Simulation summary

Within hybrid DFT (HSE06), monoclinic GaZnCuSe3 [Cm] is found to have a lattice constant a of 13.23 Å, a lattice constant b of 3.988 Å, a lattice constant c of 5.673 Å, a density of 5.349 g/cm³, a mean distance to the nearest neighbour of 2.413 Å and a β of the conventional cell of 115.4 °.
Within DFT (r2SCAN), hexagonal BiB3F12 [P6_3/m] is found to have a volume of 12.5 Å³/atom.
Within MACE-MPA-0 (machine-learned potential), trigonal ordered Cd0.5Zn0.5O [P3m1] (-1% uniaxial strain along [1-100]) is found to have a volume of 14.6 Å³/atom.
rhombohedral LaSrPS [R3m] was studied in r²SCAN+rVV10 and r²SCAN, where its strongest infrared line equals 169 cm-1, its strongest infrared line's intensity equals 1100 km/mol, its total infrared intensity equals 2502 km/mol and its highest polar longitudinal frequency equals 302 cm-1.
Ta2PdSe4S2 [C2/m] was studied in r²SCAN+rVV10, where its elastic constant (C46) equals -5.4 GPa.
orthorhombic Ga5Co2Y [Immm] was studied in DFT (r2SCAN), where its nearest neighbours (Co–Ga) equals 2.26 Å and its nearest neighbours (Y–Co) equals 3.21 Å.
trigonal GaSrSiH [P3m1] was studied in an optimally tuned hybrid (PBE-based, with a spin-orbit correction), where its calculated excess of the least direct gap over the band gap, by the optimally tuned hybrid equals 0.79 eV.
tetragonal Rh5ZrSc4 [P4/mmm] was studied in DFT (r2SCAN), where its field gradient Vzz (Zr) equals 0.58 ×10²¹ V/m², its field gradient's asymmetry (Zr) equals 0.00, its quadrupole coupling size (Zr) equals 2.47 MHz and its highest NQR line (Zr) equals 0.741 MHz.